PBEsol+DMFT at 600 K with a fixed double counting predicts that RbCaFe$_{4}$P$_{4}$ (#123) has a spectral weight on magnetic ions normalised to the total at the poorer edge of the DMFT energy gap, assigned 0 if there is no gap or a broad band sets it of 0.0 %.